| Formula | Space group | Functional | Remark | Result |
|---|---|---|---|---|
| C40 chromium disilicide | P6$_2$22 | PET-OMat-S (machine-learned potential) | - | cell volume V (Z = 3) 106.9 Å³ |
| Sn$_2$MgO$_3$ | P2$_1$/m | PBE | - | cell volume V 226.0 Å³; number of atoms in the cell 12 |
| VO(PO4) | P4/nmm | r2SCAN+rVV10 | - | cell volume V 159.0 Å³; number of formula units Z 2; volume per atom 11.36 Å³ |
| spinel cobalt(II) chromite | - | PBE | not the ground state | cell volume V (Z = 8) 594.4 Å³; volume per atom 10.61 Å³ |